[r2SCAN+rVV10] BaCdAsF in P4/nmm: total magnetic moment per atom = 0.0 Bohr magnetons per atom
[r2SCAN+U] Li2MnCr2Ti2(PO4)6 in P-1: total magnetic moment per atom = 0.0 Bohr magnetons per atom
[r2SCAN] SrCrAtO6 in P312: total magnetic moment per atom = 0.0 Bohr magnetons per atom
[r2SCAN+rVV10] ScGeTe3 in P21/m: total magnetic moment per atom = 0.0 Bohr magnetons per atom
[PBEsol] Cs2Mn4Se3S in Amm2 (remark: not the ground state): total magnetic moment per atom = 0.6 Bohr magnetons per atom
[optB88-vdW] Co2AlNi2 in C2/m: total magnetic moment per atom = 0.6 Bohr magnetons per atom
[PBEsol] MgCrBr6 in R-3: total magnetic moment per atom = 0.3 Bohr magnetons per atom
[r2SCAN] MgMnMo2O8 in P-1, 2/2 superlattice (remark: not the ground state): total magnetic moment per atom = 0.4 Bohr magnetons per atom
[r2SCAN] GdIn2O4 in P21/m (remark: the magnetic order is undecided): total magnetic moment per atom = 0.2 Bohr magnetons per atom
[vdW-DF-cx] GeMoSe4 in P-3m1: total magnetic moment per atom = 0.0 Bohr magnetons per atom
[PBEsol+SOC] MnGa in Cmcm: total magnetic moment per atom = 1.4 Bohr magnetons per atom
[r2SCAN] hexagonal Y2O2S: total magnetic moment per atom = 0.0 Bohr magnetons per atom